First-principles data

[r2SCAN+U+rVV10] Sn2VF6 (C2/m): cell volume V = 262.8 Å³, number of formula units Z = 2